{"formula": "monoclinic lithium iron(III) oxide", "sg": "C2/m", "xc": "DFT-r2SCAN", "cell volume V [Å³]": 366.4, "number of formula units Z": 10}
{"formula": "orthorhombic La3Sn2N3O4", "sg": "Immm", "xc": "DFT-PBE", "cell volume [Å³]": 358.0, "number of atoms in the cell": 24}
{"formula": "tetragonal K2PbF4", "sg": "I4/mmm", "xc": "DFT-PBEsol", "unit cell volume [Å³]": 306.5, "number of formula units Z": 2}
{"formula": "monoclinic BaPtAs2O8", "sg": "C2/m", "xc": "DFT-r2SCAN", "conventional cell volume [Å³]": 348.1, "number of atoms in the cell": 24, "volume per atom [Å³]": 14.50}
{"formula": "tetragonal Ti5RhPd4", "sg": "P4/mmm", "xc": "DFT-PBEsol", "conventional cell volume (Z = 1) [Å³]": 148.8}
{"formula": "orthorhombic BaB2C16", "sg": "Cmmm", "xc": "DFT-r2SCAN", "unit cell volume [Å³]": 524.8, "number of atoms in the cell": 38, "volume per atom [Å³]": 13.81}
{"formula": "hexagonal Hf6TiSb2", "sg": "P-62m", "xc": "DFT-r2SCAN", "cell volume V (Z = 1) [Å³]": 194.3}
{"formula": "cubic CoFe", "sg": "Pm-3m", "xc": "DFT-r2SCAN", "cell volume V [Å³]": 22.87, "number of formula units Z": 1}
{"formula": "rhombohedral YFeB2O6", "sg": "R-3", "xc": "DFT-PBEsol", "remark": "not the ground state", "volume of the unit cell (hexagonal axes, 30 atoms) [Å³]": 308.6}
{"formula": "hexagonal Na2LiNbO4", "sg": "P-6m2", "xc": "revPBE", "cell volume V [Å³]": 108.2, "number of atoms in the cell": 8, "volume per atom [Å³]": 13.53}
{"formula": "orthorhombic Mo3Mn3B4", "sg": "Amm2", "xc": "DFT-r2SCAN", "unit cell volume [Å³]": 205.4, "number of formula units Z": 2}
{"formula": "trigonal LiYbAu2P2", "sg": "P-3m1", "xc": "PET-OMat-S (machine-learned potential)", "volume of the conventional unit cell (6 atoms) [Å³]": 110.2}
{"formula": "monoclinic Sr2PuO5", "sg": "C2/c", "xc": "r2SCAN+U", "unit cell volume (Z = 4) [Å³]": 512.0}
{"formula": "cubic potassium copper trichloride", "sg": "Pm-3m", "xc": "LAK", "cell volume (Z = 1) [Å³]": 113.6}
{"formula": "orthorhombic CeCuAl3", "sg": "Fmm2", "xc": "HISS", "remark": "doubtful", "unit cell volume (20 atoms) [Å³]": 384.9}
{"formula": "TeSO4", "sg": "C2/c", "xc": "HSE06+D3", "unit cell volume [Å³]": 482.7, "number of atoms in the cell": 24}
{"formula": "orthorhombic ordered Mg0.4Zn0.6S", "sg": "Imm2", "xc": "PBEsol+U", "volume of the conventional unit cell (20 atoms) [Å³]": 398.7}
{"formula": "orthorhombic Mg2Cd3Se5", "sg": "Cmc2_1", "xc": "DFT-HSE06", "unit-cell volume [Å³]": 1116, "number of formula units Z": 4, "volume per atom [Å³]": 27.89}
{"formula": "trigonal Mg3SSe2", "sg": "P3m1", "xc": "PET-OMAD-S (machine-learned potential)", "conventional cell volume [Å³]": 298.7, "number of formula units Z": 2}
{"formula": "NaBi", "sg": "P4/mmm", "xc": "DFT-PBEsol", "volume of the unit cell [Å³]": 55.60, "number of formula units Z": 1}
{"formula": "orthorhombic MgFe2O3", "sg": "Immm", "xc": "MACE-MPA-0 (machine-learned potential)", "unit cell volume [Å³]": 127.8, "number of atoms in the cell": 12, "volume per atom [Å³]": 10.65}
{"formula": "Zn7STe6", "sg": "I-4m2", "xc": "PET-OMat-S (machine-learned potential)", "volume of the unit cell [Å³]": 786.5, "number of atoms in the cell": 28, "volume per atom [Å³]": 28.09}
{"formula": "orthorhombic RbNiFeF6", "sg": "Imma", "xc": "r2SCAN+U", "unit cell volume (36 atoms) [Å³]": 547.2}
{"formula": "C12H8CuN4O2", "sg": "P-1", "xc": "r2SCAN+rVV10", "unit cell volume [Å³]": 543.8, "number of atoms in the cell": 54}